HSE06 with spin–orbit coupling predicts that holes in Ag2AlBSe4 (I-4) has a peak thermoelectric power factor per relaxation time at room temperature of 25 ×10¹⁰ W/(m K² s), a peak thermoelectric power factor per relaxation time at 600 K of 52 ×10¹⁰ W/(m K² s) and a peak thermoelectric power factor per relaxation time at 900 K of 64 ×10¹⁰ W/(m K² s).
r²SCAN gives C6La3Mn2 (P63/m) a calculated density of 5.99 g/cm3.
r²SCAN predicts that Ag5Au6 (C2/m) has a real part of the dielectric function at 633 nm of -14 and an imaginary permittivity ε″ at 633 nm of 4.7.
r²SCAN gives Al6FeGa2 (P-62m) an E_form of -0.05 eV per atom.
r²SCAN gives Ca3In3PtSi2 (P-62m) a bare Drude plasma energy of 3.21 eV, a lowest volume plasmon energy E_p of 13.06 eV, a solar energy absorption of an opaque layer of 47 %, a visible light transmission (VLT) through a 10 nm film of 20 %, a hyperbolic bandwidth of 0.00 eV and a ⟨ε_2^inter⟩ (800–2500 nm) of 17.
HSE gives AsCs2F6Na (Fm-3m) a calculated band gap E_g of 6.01 eV.
r²SCAN gives Sr2IrZn (Amm2) a cell volume per atom of 27.8 Å3/atom.
r²SCAN gives Cu2AgIn3 (P6/mmm) a calculated band gap E_g of 0.00 eV.